Simulation summary

hexagonal lanthana, vacancy-assisted diffusion of substitutional S on O sites, neutral charge state by DFT (r2SCAN) (remark: only the highest hops were relaxed with spin polarisation) => top of the highest hop in which the guest moves 2.82 eV